crystal  space group  method  result
intermetallic Ni2TiSn  Fm-3m, cubic  MACE-MPA-0 (a learned potential that was trained on PBE), at its own relaxed structure and not DFT's  unit cell volume (Z = 4) 228.3 Å³
intermetallic CoNi4Au3  Cmmm, orthorhombic  DFT (LDA)  cell volume V (16 atoms) 200.9 Å³; volume per atom 12.56 Å³
ω-Ta  -  DFT-HSE06  conventional cell volume (3 atoms) 55.49 Å³
rubidium thallium indium chloride RbTlIn2Cl4  P2/m, monoclinic  mBEEF  unit-cell volume (8 atoms) 283.5 Å³
MgGeCS  Pmm2, orthorhombic  PBE+D3  cell volume (4 atoms) 67.76 Å³; volume per atom 16.94 Å³
Ti6AlSiC4  P-6m2, hexagonal  revPBE  volume of the conventional unit cell 151.3 Å³; number of atoms in the cell 12
lithium zinc nitride Li17Zn15N16  Cmm2, orthorhombic  DFT-r2SCAN  unit cell volume (Z = 2) 915.8 Å³; volume per atom 9.540 Å³
LuZn3PAs2  P-6m2, hexagonal  PBEsol+U  unit-cell volume 169.5 Å³; number of atoms in the cell 7
intermetallic Ta2Mn3Ni  R-3m, rhombohedral  DFT-r2SCAN  volume of the unit cell (hexagonal axes, Z = 3) 251.1 Å³
Ca3Mn4O8  R-3m  DFT-r2SCAN  volume of the conventional unit cell (hexagonal axes, 45 atoms) 555.3 Å³
CaPbTi2O5S  Amm2  DFT-PBE  conventional cell volume 302.9 Å³; number of atoms in the cell 20
HfZrMoTiO8  P222  r2SCAN+D3(BJ)  unit cell volume 126.2 Å³; number of atoms in the cell 12